Computed values

compound, space group, functional, result
CoAg, R-3m, DFT (PBE), "unit cell volume (hexagonal axes, Z = 3) 87.31 Å³"
KLiCu2Cl4, #23, r2SCAN meta-GGA, unit cell volume 378.5 Å³; number of formula units Z 2
Ti2Se2S, #166, r2SCAN meta-GGA, unit cell volume (hexagonal axes) 297.1 Å³; number of formula units Z 3
K2PtAs2, Cmcm, r2SCANh, unit cell volume (20 atoms) 563.6 Å³
Fe, Fm-3m, SevenNet-l3i5 (machine-learned potential), unit cell volume (4 atoms) 42.63 Å³
TiWN2, #25, SCAN+rVV10, unit cell volume (Z = 1) 39.09 Å³
Sc(H2PO4)3, R3c, r2SCAN meta-GGA, "unit cell volume (hexagonal axes, 132 atoms) 1552 Å³"
Fe2NiPd, #12, r2SCAN meta-GGA, unit cell volume 100.2 Å³; number of formula units Z 2; volume per atom 12.52 Å³
Zn3Se2Te, #186, Stillinger-Weber (force field), unit cell volume 296.9 Å³; number of atoms in the cell 12
Ba5As3H, #193, r2SCAN+rVV10, unit cell volume 576.7 Å³; number of formula units Z 2; volume per atom 32.04 Å³
Ca2Ag, #140, PET-OMAD-S (machine-learned potential), unit cell volume 354.6 Å³; number of formula units Z 4
Pt4Au, #87, DFT (PBEsol), unit cell volume 154.0 Å³; number of atoms in the cell 10
Zr2SbO2, #69, MACE-MPA-0 (machine-learned potential), unit cell volume (20 atoms) 315.1 Å³; volume per atom 15.76 Å³
Co4Cr16O39, #25, r2SCAN+U, unit cell volume 562.9 Å³; number of atoms in the cell 59
HfPdHg2, #123, AM05, unit cell volume 74.14 Å³; number of formula units Z 1
SiGeC4As8, P-43m, PET-OMAD-S (machine-learned potential), unit cell volume 979.2 Å³; number of formula units Z 1; volume per atom 69.95 Å³